Simulation summary

Q: What does r²SCAN give for NaCa2RhO4 (Cmmm, no. 65)?
A: The magnitude of CQ(Ca) is 2.78 MHz, the highest zero-field quadrupole resonance frequency of the Ca nuclei is 0.547 MHz, the Rh-site Vzz is -3.11 ×10²¹ V/m² and the rhodium electric field gradient (EFG) asymmetry parameter is 0.52.